Calculated properties

Formula & Symmetry & measured & Functional & Constant-volume heat capacity at 50 K [J/(mol K)] & Constant-volume heat capacity at 100 K [J/(mol K)] & Constant-volume heat capacity at 200 K [J/(mol K)] & Constant-volume heat capacity at 298 K [J/(mol K)] & Constant-volume heat capacity at 600 K [J/(mol K)] & Constant-volume heat capacity at 1000 K [J/(mol K)] \\
\hline
H6 Na2 O6 Pt1 & P3̄ & - & r2SCAN+rVV10 & 30 & 81 & 160 & 210 & 280 & 314 \\
CaCrO4 & I41/a & - & DFT-r2SCAN & 16.2 & 49.8 & 88.8 & 109.2 & 135.0 & 144.0 \\
In2TeSe4 & I4/m & - & r2SCAN+rVV10 & 77.0 & 130.2 & 161.0 & 168.0 & 172.9 & 174.3 \\
SrCl₂·2H₂O & C2/c & heat capacity = 38.3 cal/(mol K) for SrCl2(H2O)2 (277 to 366 K) & r2SCAN+rVV10 & 36.0 & 79.2 & 121.5 & 142.2 & 170.1 & 187.2 \\
Al1 Cr1 O4 Zn1 & Imma & - & r2SCAN+U & 8.4 & 33.6 & 87.5 & 121.8 & 158.2 & 168.7 \\
O6 Se2 Ti1 & P2₁/c & - & DFT-r2SCAN & 34.2 & 75.6 & 135.0 & 168.3 & 205.2 & 216.9 \\
Cl6 Fr2 V1 & I4/mmm & - & r2SCAN+U+rVV10 & 93.6 & 153.9 & 198.9 & 211.5 & 221.4 & 223.2 \\
Ca1 F6 Sn2 & C2/c & - & DFT-r2SCAN & 51.3 & 112.5 & 177.3 & 200.7 & 217.8 & 222.3 \\
Ba2CuO2Br & R-3m & - & r2SCAN+rVV10 & 57.6 & 93.6 & 122.4 & 134.4 & 145.2 & 148.2 \\
AgMgNiF6 & C2/c & - & r2SCAN+U & 32.4 & 88.2 & 160.2 & 189.9 & 215.1 & 220.5 \\
Cr1 H2 & I4/mmm & - & DFT-r2SCAN & 4.2 & 14.1 & 23.4 & 32.1 & 54.9 & 66.3 \\
Au1 Cs1 Te1 & Pmma & - & r2SCAN+rVV10 & 52.5 & 66.3 & 72.3 & 73.8 & 74.4 & 74.7 \\